First-principles data

The (1 1 2) surface plane of Sc₃NiC₄ (scandium nickel carbide) [Immm] (C-terminated, with Sc beneath) was studied in r2SCAN meta-GGA, where its mean in-plane tensile surface stress equals 0.8 N/m.

Eu₂GaO₃F [P4/nmm] was studied in r2SCAN meta-GGA, where its computed electronic band gap equals 0.00 eV.

Within r2SCAN meta-GGA, Y₂AlSiC [P2₁/m] is found to have a computed electronic band gap of 0.00 eV.

Within HSE06 hybrid DFT, NaWF6 [C2/m] is found to have a computed electronic band gap of 2.10 eV.